Calculated properties

Q: What does r²SCAN give for Y2Pt4CuGe3 [P-4m2]?
A: The ω$_{p}$ is 4.28 eV, the RMS Fermi velocity is 5.19 ×10⁵ m/s, the interconnect figure of merit ρλ is 14.8 ×10⁻¹⁶ Ω m², the smallest intraband plasma frequency is 3.18 eV, the largest principal value of ω$_{p}$ is 4.74 eV and the best-axis ρλ is 11.7 ×10⁻¹⁶ Ω m².

Task: estimate the derived from VASP (r2SCAN) and from the RPA on formation and cohesion (on r2SCAN's orbitals) result for Sc2Mg2Ni [I4/mmm].
Answer: formation energy difference (RPA − DFT) -0.006 eV/atom

Task: estimate the r²SCAN result for trigonal MgO$_{6}$TaTe [P-31c, no. 163].
Answer: Ta 5d projected DOS at the Fermi level (states/eV per Ta atom) 0.10, Te 5s projected DOS at the Fermi level (states/eV per Te atom) 0.17, Te 5p projected DOS at the Fermi level (states/eV per Te atom) 0.001 and O 2p projected DOS at the Fermi level (states/eV per O atom) 0.051

Q: What does r2SCAN with the coupling to phonons give for orthorhombic zirconium oxide Zr$_{2}$O [Pnnm, no. 58]?
A: The γ (r2SCAN) is 3.57 mJ/(mol K²).

Task: estimate the r2SCAN+rVV10 result for P4/mmm MnGa(001) on Fm-3m CaS(100) (remark: this method failed a lab check: work of separation).
Answer: work of separation per unit area 0.741 J/m²

Task: estimate the HSE result for orthorhombic Sr-Al-Zn-Ga compound SrAlZn$_{2}$Ga [Imm2, no. 44].
Answer: theoretical band gap 0.00 eV

Task: estimate the r²SCAN result for Ba5Ru2O9Br2 [P63/mmc] (at 600 K).
Answer: a-axis lattice thermal conductivity of a single 100 nm grain 0.83 W m⁻¹ K⁻¹, lattice thermal conductivity along the b axis within a single 100 nm grain 0.83 W m⁻¹ K⁻¹ and lattice thermal conductivity along the c axis within a single 100 nm grain 0.44 W m⁻¹ K⁻¹

Task: estimate the r²SCAN result for ZnIn2GeN4 [I-42m].
Answer: frequency of the most intense IR-active phonon 529 cm^-1, infrared intensity I$_{IR}$ of the strongest IR-active phonon 2631 km/mol, total infrared intensity 7655 km/mol and highest LO frequency of the IR-active modes 715 cm^-1

Task: estimate the r2SCAN+rVV10 result for monoclinic BiBrCdSe$_{2}$ [C2/m, no. 12].
Answer: nearest-neighbour Cd–Se distance 2.70 Å, nearest-neighbour Bi–Se distance 2.74 Å and nearest-neighbour Cd–Br distance 2.83 Å

Task: estimate the DD-RSH-CAM result for beta-trisilicon tetranitride (at a pressure of 3 GPa).
Answer: theoretical lowest direct band-gap energy E$_{dir}$ 7.294 eV
In the lab, Si3N4 (c (cubic), Fd-3m) at ambient pressure shows a band gap of 4.8 eV.

Q: What does r2SCAN with HSE06 band edges give for substitutional oxygen on the phosphorus site (O$_{\mathrm{P}}$) in triclinic P$_{2}$PtSi$_{3}$ [P1, no. 1] (Wyckoff position 1a (0.94, 0.56, 0.6))?
A: The N$_{unpaired}$ (q = +1) is 0.00, the N$_{unpaired}$ (q = 0) is 1 and the N$_{unpaired}$ (q = -1) is 0.00.

Task: estimate the PET-OMat-S (machine-learned potential) result for orthorhombic tantalum chromium indium boride TaCr$_{2}$InB$_{4}$ [Pmmm, no. 47].
Answer: Voigt–Reuss–Hill shear modulus 83.74 GPa, E$_{Hill}$ 216.4 GPa, Poisson's ratio (Voigt–Reuss–Hill average) 0.292, isotropic aggregate V$_{P}$ 5.689 km s⁻¹, shear sound speed (polycrystalline) 3.082 km s⁻¹ and Debye temperature from elastic constants 468.6 K

Q: What does HSE give for the oxygen-hydrogen pair (O$_{\mathrm{As}}$–H$_{\mathrm{i}}$) in B3 aluminium arsenide (remark: shallow levels aren't counted)?
A: The highest stable charge state is 2 e and the minimum stable charge is 0 e.

Task: estimate the r2SCAN+rVV10 result for C11H16N4O2S [P-1].
Answer: electric field gradient V$_{zz}$ at S -24.5 ×10²¹ V/m², quadrupole asymmetry parameter for sulfur 0.76, magnitude of C$_{Q}$(S) 41.1 MHz and highest zero-field quadrupole resonance frequency of the S nuclei 22.5 MHz

Q: What does r²SCAN give for hexagonal La-Mg-Cu compound LaMgCu [P-62m, no. 189]?
A: The width of the energy range where the principal components of Re ε differ in sign is 0.00 eV and the mean imaginary part of the interband dielectric function from 800 to 2500 nm is 44.

Q: What does HSE give for triclinic F$_{8}$H$_{2}$PdTl [P-1, no. 2]?
A: The theoretical band gap is 2.61 eV.

Task: estimate the r2SCAN with spin–orbit coupling result for electrons in orthorhombic PdF$_{4}$ (palladium(IV) fluoride) [Fdd2, no. 43] (remark: The undoped crystal's own electrons and holes change the coefficient by 10 μV/K or more up to 10¹⁹ per cm³ at 900 K, and the second set's often at heavier doping and lower temperature too. Those values hang on the gap, and on giving electrons and holes the same relaxation time. r2SCAN usually makes a gap too narrow. HSE06 gives these bands a gap of 2.97 eV; The electrons are so heavy that they may hop rather than move in bands, which the calculation assumes).
Answer: thermopower S with 1e+18 carriers/cm³ at 900 K -457 uV/K, thermopower S with 1e+19 carriers/cm³ at 900 K -654 uV/K, thermopower S with 1e+20 carriers/cm³ at 900 K -469 uV/K and thermopower S with 1e+21 carriers/cm³ at 900 K -269 uV/K

Task: estimate the r²SCAN result for orthorhombic yttrium indium oxide Y$_{5}$In$_{2}$O [Pnma, no. 62].
Answer: O 2p PDOS per atom integrated over occupied states 4.9 and mean energy of the filled oxygen 2p states measured from the Fermi level -6.00 eV

Task: estimate the r²SCAN result for tetragonal calcium copper aluminum germanide Ca$_{2}$CuAl$_{4}$Ge$_{2}$ [I4/mmm, no. 139].
Answer: nearest-neighbour Cu–Al distance 2.49 Å, nearest-neighbour Al–Ge distance 2.70 Å and nearest-neighbour Ca–Ge distance 3.06 Å

Task: estimate the r²SCAN result for monoclinic As$_{2}$Ba$_{2}$Mg$_{2}$O [C2/m, no. 12].
Answer: per-axis rms displacement of Ba atoms from equilibrium at 0 K 0.041 Å, per-axis rms displacement of Mg atoms from equilibrium at 0 K 0.054 Å, per-axis rms displacement of As atoms from equilibrium at 0 K 0.043 Å and per-axis rms displacement of O atoms from equilibrium at 0 K 0.071 Å

Task: estimate the r2SCAN+U result for monoclinic strontium lead copper oxide SrPbCu$_{4}$O$_{4}$ [P2$_{1}$/c, no. 14].
Answer: ρ 6.61 g/cc and decomposition energy ΔE$_{d}$ (compound minus competing phases) 35 meV/atom

Q: What does r2SCAN+rVV10 give for FeIn2TeSe3 [P1]?
A: The avg. on-site spring constant k of Fe is 107 N/m, the avg. on-site spring constant k of In is 130 N/m, the avg. on-site spring constant k of Te is 110 N/m and the avg. on-site spring constant k of Se is 111 N/m.

Task: estimate the r2SCAN+rVV10 shifted to the HSE06 gap result for monoclinic thallium bismuth plutonium sulfide Tl$_{2}$BiPuS$_{4}$ [P2/m, no. 10].
Answer: long-wavelength refractive index 2.94, electronic dielectric constant 8.63, optical constant n at 589 nm 3.30, birefringence in the long-wavelength limit 0.069, optical anisotropy Δn (589 nm) 0.091 and direct absorption onset at α = 1 μm⁻¹ 1.94 eV

Task: estimate the rVV10 result for Ti2Fe2RhPdAl2 [P-4m2].
Answer: net magnetic moment μ 0.03 μB/atom